* monoclinic Ru₇Ga₃ (C2/m): r2SCAN formation energy 0.0 eV per atom
* monoclinic Rb₂Hg₂SnTe₄ (C2/m), interstitial H atom (Hᵢ), under the most favorable growth conditions for the defect: r²SCAN+rVV10 with HSE06 band edges formation energy with Fermi level in mid gap 1.30 eV
* SrB2Se6 (Cmc21): r²SCAN+rVV10 and r²SCAN electron Frohlich coupling 1.85, electron polaron binding 32 meV, electron polaron mass 1.3 m_e, mean longitudinal polar phonon 16 meV
* tetragonal Ni₅RhPt₄ (P4/mmm): r2SCAN width of hyperbolic range 0.00 eV, mean interband ε2 from 800 to 2500 nm 45